Formula & Symmetry & Method & Remark & Result \\
\hline
Gd7Mo12O48Y & Cm, #8 & r²SCAN & the magnetic order is undecided & net magnetic moment 7.00 μB/formula unit \\
AuCrTe4 & P2/m & r²SCAN+rVV10 & - & magnetic moment per formula unit 0.00 μB \\
CrSe3Si & R-3, #148 & r²SCAN+rVV10 & - & net magnetic moment 0.00 μB per formula unit \\
Cl6Cs2FeLi & Fm-3m, #225 & HSE & not the ground state & total spin moment 5.0 μB/formula unit \\
CdF4In2 & I4/mmm, #139 & r²SCAN+rVV10 & - & total spin moment 0.00 μB/formula unit \\
Nb3Al2C & P4132 & r²SCAN+rVV10 & - & magnetic moment 0.00 μB/formula unit \\
Cd7Hg8PtSe8Te8 & P1, #1 & r²SCAN+rVV10 & - & total spin moment per formula unit 0.00 μB \\
Ba11C60Ga9 & Amm2, #38 & r²SCAN+rVV10 & - & magnetic moment 0.00 μB per formula unit \\
antiperovskite BInSc3 & Pm-3m, #221 & DFT-LDA & - & magnetic moment 0.00 μB/formula unit \\
AsFe2O & Imma, #74 & GGA-PBEsol & - & magnetic moment 0.00 μB per formula unit \\
CdCr3Ni8O16 & P-4m2 & r²SCAN & another spin order may be lower & total magnetization 19.99 μB per formula unit \\
Ca4F30MgSn5 & P-1, #2 & rev-vdW-DF2 & - & magnetic moment 0.00 μB per formula unit \\
C2Fe2Sm & I4/mmm, #139 & v2-sregTM & another spin order may be lower & total magnetic moment per formula unit 5.15 μB \\
AlCoCuNi & Pmmm, #47 & DFT-LDA & doubtful: it relaxed to a cell whose proportions differ from the given one's by over 8% & total spin moment per formula unit 0.00 μB \\
Li3O4U & P2/c, #13 & HSE & another spin order may be lower & net magnetic moment 1.00 μB/formula unit \\
AuFe4Hf & F-43m, #216 & r²SCAN & - & magnetic moment per formula unit 9.2 μB \\
AlB2NaO5 & P1, #1 & r²SCAN+rVV10 & - & net moment 0.00 μB/formula unit \\
IrO6PdSr & P312, #149 & HSE & another spin order may be lower & magnetic moment 3.00 μB/formula unit \\
Au2MnPt & P4/mmm, #123 & r²SCAN & not the ground state & magnetic moment 4.86 μB per formula unit \\
FeS6Ta3 & P6322, #182 & r²SCAN & the magnetic order is undecided & magnetic moment 3.44 μB per formula unit \\
CdNa2O2 & Pbcn, #60 & GGA-PBE & - & total magnetic moment 0.00 μB per formula unit \\
Cu3Mn2Na8O10 & Cm, #8 & PBE+U & another spin order may be lower & net moment m per formula unit 10.99 μ_B \\
Co2Cu3NiSn2 & Pm, #6 & r²SCAN & another spin order may be lower & magnetic moment 2.90 μB per formula unit \\
bracewellite (CrHO2) & - & r²SCAN+rVV10 & other calculations of this phase find no net moment & magnetic moment 3.0 μB/formula unit \\
Bi2O3 & C2, #5 & GGA-PBE & - & magnetic moment 0.00 μB/formula unit \\
CMgN3Y & R3m, #160 & r²SCAN & - & total spin moment 0.00 μB per formula unit \\
TiNbO4 & I-4m2 & GGA-PBEsol & - & net moment 0.56 μB/formula unit \\
ErInPd & P-62m, #189 & GGA-PBE & 4f moments left out & magnetic moment per formula unit 0.00 μB \\
Li2CdGeS4 & Pmn21 & HSE06+D3 & - & magnetic moment 0.00 μB per formula unit \\
AgCs4F5 & I4, #79 & r²SCAN & - & total spin moment per formula unit 0.00 μB \\
CuCrO4 & P21 & r²SCAN+U+rVV10 & - & magnetic moment 0.00 μB per formula unit \\
BaScCo3 & C2/m & r²SCAN & the magnetic order is undecided & magnetic moment 3.94 μB/formula unit \\